AM05 run on ZrGe₂Si₃N₈ in C2/m (remark: doubtful: it includes the strain energy of another functional's geometry) finished: ΔE_mix vs. R3̄m Ge₃Si₃N₈ and R3̄m Zr₃Si₃N₈ = 69.64 meV/atom